At the r2SCAN level, MAB phase AlB2Mn2 shows an electrons per atom (filled shells, Mn 3d) of 5.9, a band centre from the Fermi level (filled shells, Mn 3d) of -2.53 eV, an electrons per atom (filled shells, Al 3p) of 2.2, a band centre from the Fermi level (filled shells, Al 3p) of -4.42 eV, an electrons per atom (filled shells, B 2p) of 2.7 and a band centre from the Fermi level (filled shells, B 2p) of -5.40 eV.
According to r2SCAN+rVV10, C24H26O6S2 [P-1] has an electrons per atom (filled shells, S 3p) of 2.7 and a band centre from the valence band top (filled shells, S 3p) of -4.58 eV.
According to r2SCAN, Al4Ni2ScZr [Amm2] has an electrons per atom (filled shells, Sc 3d) of 1.9, a band centre from the Fermi level (filled shells, Sc 3d) of -2.00 eV, an electrons per atom (filled shells, Zr 4d) of 3.2, a band centre from the Fermi level (filled shells, Zr 4d) of -2.15 eV, an electrons per atom (filled shells, Ni 3d) of 8.9 and a band centre from the Fermi level (filled shells, Ni 3d) of -2.39 eV.
At the r2SCAN+rVV10 level, Br2F2Nb [Immm] shows an electrons per atom (filled shells, Nb 4d) of 3.1, a band centre from the valence band top (filled shells, Nb 4d) of -3.43 eV, an electrons per atom (filled shells, Br 4p) of 5.2, a band centre from the valence band top (filled shells, Br 4p) of -2.69 eV, an electrons per atom (filled shells, F 2p) of 5.4 and a band centre from the valence band top (filled shells, F 2p) of -4.89 eV.
At the r2SCAN+rVV10 level, YScSb2 [Pmmn] shows an electrons per atom (filled shells, Y 4d) of 2.0, an electrons per atom (filled shells, Sc 3d) of 1.7, a band centre from the Fermi level (filled shells, Sc 3d) of -2.09 eV, an electrons per atom (filled shells, Sb 5s) of 1.6, a band centre from the Fermi level (filled shells, Sb 5s) of -9.23 eV and an electrons per atom (filled shells, Sb 5p) of 4.0.
At the r2SCAN level, HfNa3Se6V2 [C2/m] shows an electrons per atom (filled shells, Hf 5d) of 2.6, an electrons per atom (filled shells, V 3d) of 3.7, a band centre from the valence band top (filled shells, V 3d) of -1.30 eV, an electrons per atom (filled shells, Se 4p) of 4.9 and a band centre from the valence band top (filled shells, Se 4p) of -2.92 eV.
At the r2SCAN level, RaZr2F10 [C2/c] shows an electrons per atom (filled shells, Zr 4d) of 1.5, a band centre from the valence band top (filled shells, Zr 4d) of -2.64 eV, an electrons per atom (filled shells, F 2p) of 5.6 and a band centre from the valence band top (filled shells, F 2p) of -1.48 eV.
At the r2SCAN+U level, Ba2CuMgCr2F14 [C2/c] shows an electrons per atom (filled shells, Ba 5p) of 6.0, a band centre from the valence band top (filled shells, Ba 5p) of -10.28 eV, an electrons per atom (filled shells, Cu 3d) of 9.1, a band centre from the valence band top (filled shells, Cu 3d) of -3.38 eV, an electrons per atom (filled shells, Cr 3d) of 3.9 and a band centre from the valence band top (filled shells, Cr 3d) of -2.05 eV.
According to r2SCAN, Cu5Ga3 [Cmcm] has an electrons per atom (filled shells, Cu 3d) of 9.7, a band centre from the Fermi level (filled shells, Cu 3d) of -3.81 eV, an electrons per atom (filled shells, Ga 4s) of 1.3, a band centre from the Fermi level (filled shells, Ga 4s) of -7.35 eV, an electrons per atom (filled shells, Ga 4p) of 2.7 and a band centre from the Fermi level (filled shells, Ga 4p) of -4.42 eV.
According to r2SCAN, K2O11Sb4 [C2/m] has an electrons per atom (filled shells, O 2p) of 5.1 and a band centre from the valence band top (filled shells, O 2p) of -2.00 eV.
At the r2SCAN level, Cl2F7Rb [P-1] shows an electrons per atom (filled shells, Rb 4p) of 6.0, a band centre from the valence band top (filled shells, Rb 4p) of -7.63 eV, an electrons per atom (filled shells, Cl 3p) of 3.4, a band centre from the valence band top (filled shells, Cl 3p) of -4.50 eV, an electrons per atom (filled shells, F 2p) of 5.4 and a band centre from the valence band top (filled shells, F 2p) of -2.87 eV.
At the r2SCAN level, Au2Er2In [P4/mbm] shows an electrons per atom (filled shells, In 5p) of 2.4 and a band centre from the Fermi level (filled shells, In 5p) of -2.42 eV.